{"compound": "B5 Cr2 Ir3", "space_group": "Imm2, orthorhombic", "method": "DFT-r2SCAN", "density of electronic states at ε_F [per eV per atom]": 0.31}